First-principles data

Task: estimate the SCAN+rVV10 result for BiS2 in P-1.
Answer: volume of the conventional unit cell 160.1 Å³, number of formula units Z 2 and volume per atom 26.69 Å³